Compound, Symmetry, Method, Result
RbLaSnBr6, P312, MACE-MPA-0 (machine-learned potential), unit cell volume 402.8 Å³; number of atoms in the cell 9; volume per atom 44.76 Å³
ZnBr2, P-3m1, HSE06+D3, unit-cell volume 77.81 Å³; number of atoms in the cell 3; volume per atom 25.94 Å³
Cs3TiS3, P21/c, r2SCAN+rVV10, unit cell volume 949.8 Å³; number of formula units Z 4
PrCo4As12, Im-3, r2SCAN meta-GGA, cell volume (Z = 2) 580.4 Å³
Kr, Fm-3m, MACE-MPA-0+D3(BJ) (machine-learned potential), unit cell volume 195.9 Å³; number of atoms in the cell 4
Rb2Ag2PaTe4, C2/m, r2SCAN+rVV10, cell volume 600.8 Å³; number of atoms in the cell 18
ZrPtCuIn, F-43m, r2SCAN meta-GGA, cell volume V (Z = 4) 275.7 Å³; volume per atom 17.23 Å³
body-centered cubic K, -, vdW-DF3-opt2, unit cell volume 138.2 Å³; number of atoms in the cell 2
NiZnC4N4, P42/mcm, DFT (PBEsol), unit cell volume (20 atoms) 353.8 Å³; volume per atom 17.69 Å³
CaRuO5, P21/c, r2SCAN meta-GGA, conventional cell volume 388.1 Å³; number of atoms in the cell 28
HfZrBi, Pnma, SevenNet-l3i5 (machine-learned potential), unit-cell volume 286.8 Å³; number of atoms in the cell 12
SiGe3O8, P2/m, DFT (PBEsol), cell volume 108.2 Å³; number of formula units Z 1; volume per atom 9.020 Å³
WRh2, Immm, r2SCAN+SOC, cell volume V 86.04 Å³; number of atoms in the cell 6; volume per atom 14.34 Å³
Na2CuNbS4, P-42m, r2SCAN+rVV10, conventional cell volume 255.2 Å³; number of formula units Z 1
HfTaSi4, Amm2, PET-OMAD-S (machine-learned potential), volume of the conventional unit cell (12 atoms) 182.6 Å³; volume per atom 15.21 Å³
Y2SSeH2, P-3m1, HSE06 hybrid DFT, cell volume (6 atoms) 94.66 Å³
Zn3S2Se, P31m, DFT (PBEsol), cell volume (Z = 2) 242.7 Å³
AgHg2GaS4, I-42m, r2SCAN meta-GGA, unit cell volume 379.6 Å³; number of atoms in the cell 16
orthorhombic perovskite ScAlO3, -, r2SCAN meta-GGA, volume of the conventional unit cell 185.6 Å³; number of atoms in the cell 20
YZrAs2, C2/m, r2SCAN meta-GGA, unit cell volume 177.9 Å³; number of atoms in the cell 8; volume per atom 22.23 Å³
C14 Laves phase TmRu2, -, r2SCAN meta-GGA, unit-cell volume 205.4 Å³; number of formula units Z 4; volume per atom 17.12 Å³
As2OSe2, C2/m, rev-vdW-DF2, unit-cell volume (Z = 4) 418.3 Å³
beta-InSe, -, PBE+D3(BJ), conventional cell volume (8 atoms) 233.9 Å³; volume per atom 29.23 Å³
FeV3O9, Pnma, r2SCAN+U, conventional cell volume (52 atoms) 1029 Å³